Computed values

Task: estimate the r2SCAN + SOC result for Co4FeMn3 (P4/mmm).
Answer: spin magnetization μ₀M 2.17 T

Task: estimate the r2SCAN+U result for CrLi2O4V (C2/m) (T = 300 K).
Answer: grain-interior phonon thermal conductivity parallel to a at 100 nm grain size 4.2 W/mK, phonon thermal conductivity in the b direction inside one 100 nm grain 11 W/mK and intragranular κ_lat along the c axis (grain size 100 nm) 9.0 W/mK

Task: estimate the r2SCAN result for MoSi2Ti2 (P4/mbm).
Answer: Fermi-level density of states 0.33 per eV per atom

Task: estimate the PBEsol+DMFT result for CoV (Pm-3m) (+0.5% [110] uniaxial strain).
Answer: calculated E_g 0.00 eV

Task: estimate the an estimate of Ce³⁺'s light (r2SCAN+U ΔSCF and a learned potential's force constants, scaled to measurement) result for AlLi4N6SiSr2Y (Cm).
Answer: estimated Ce³⁺ 5d–4f photoluminescence (PL) energy 1.90 eV

Task: estimate the r2SCAN and r2SCAN+rVV10 result for CsS2Tb (R-3m).
Answer: high-frequency relative permittivity 4.68, ionic dielectric constant 7.10, index of refraction (n) 2.16, birefringence 0.144, below-bandgap Fresnel reflectance 0.135 and α_e 15.2 Å³ per formula unit

Task: estimate the r2SCAN+U result for Co2CuO8P2 (P-1) (T = 600 K).
Answer: lattice heat conductivity 4.5 W/mK, isotope-pure lattice thermal conductivity (LTC) 4.5 W/mK, phonon thermal conductivity for a grain size of 100 nm 3.4 W/mK, lattice thermal diffusivity (D_lat) 1.4 mm²/s, C_V/V 3.25 MJ/(m³ K) and heat-capacity-weighted relative anharmonic linewidth (% of phonon frequency) 3.5

Task: estimate the r2SCAN+rVV10 result for Ta0.56Ti0.37Nb0.07O2.31 glass (remark: a learned potential made the glass; this method failed its lab check; its conductivities tend to be low).
Answer: 600 K thermal conductivity by the Allen-Feldman (AF) method 0.926 W/mK

Q: What does r2SCAN give for CaPdSi (P213)?
A: The Fermi-level density of states is 0.22 per eV per atom.

Task: estimate the PBEsol result for NbVWSi6 (Fmm2).
Answer: D(E) averaged from about 0.2 eV below to about 0.2 eV above E_F 0.321 states/eV per atom, G_H 158.6 GPa, isotropic Young's modulus in the Voigt–Reuss–Hill (VRH) scheme 376.0 GPa, ν_VRH 0.185, v_L (polycrystal) 7.774 km/s and polycrystalline transverse sound velocity 4.833 km/s

Task: estimate the r2SCAN+rVV10 result for Cs4I13OsPr6 (C2/m).
Answer: K_0 18 GPa

Task: estimate the r2SCAN result for Ag2F3 (C2/c).
Answer: antiferromagnetic-to-paramagnetic transition temperature 139 K, T_MFA 241 K, Curie-Weiss temperature θ_CW -192 K, spin-wave bandwidth 140 meV, maximum magnon propagation speed 62 km/s and spin-wave velocity along the slowest direction 27 km/s

Q: What does r2SCAN+rVV10 with HSE06 band edges give for a rock-salt InTe(100)/cubic Y3Al5O12(100) stack, lattice match 2 (remark: this method failed a lab check: a barrier's change between two metals on one substrate)?
A: The n-type SBH is 2.58 eV and the p-type SBH is 3.66 eV.

Task: estimate the r2SCAN result for Al5CuSc (P4/mmm).
Answer: Fermi-level density of states 0.28 per eV per atom

Task: estimate the r2SCAN result for Au3Cr (Pm-3m).
Answer: saturation magnetisation μ_0M_s 0.79 T and spin polarization at E_F -22 %

Task: estimate the r2SCAN shifted to the HSE06 gap result for Hg2ZnS3 (P3m1).
Answer: calculated absorption onset relative to the band gap 0.03 eV, E_onset (direct absorption, α = 10/μm) 2.27 eV, α_dir(589 nm) 8.6 per μm and ideal solar conversion efficiency of a 0.5 micron thick PV cell without phonon-assisted absorption 29.9 %